First-principles data

## non-crystalline Si0.85Ta0.15O1.29N0.53
HSE06 results
remark: a learned potential made the glass
computed band gap including tail states: 3.830 eV

## non-crystalline SiO2–Al2O3 (87 mol% SiO2, 13 mol% Al2O3)
HSE06 results
remark: a learned potential made the glass
computed band gap including tail states: 6.043 eV

## amorphous Si49Ta41Y10 oxide
HSE06 results
remark: a learned potential made the glass
computed band gap including tail states: 5.115 eV

## non-crystalline Si0.79Sc0.21O1.2N0.47
HSE06 results
remark: a learned potential made the glass
computed band gap including tail states: 4.315 eV

## amorphous Si76Y24 oxide
HSE06 results
remark: a learned potential made the glass
computed band gap including tail states: 5.778 eV